First-principles data

Zr3Cu2Al7 (space group R-3m) / r2SCAN / mean Bader charge (Zr): 1.13 e / mean Bader charge (Cu): -2.35 e / mean Bader charge (Al): 0.19 e
monoclinic Sc2OSe2 (space group No. 12) / r2SCAN / mean Bader charge (Sc): 1.92 e / mean Bader charge (O): -1.30 e / mean Bader charge (Se): -1.27 e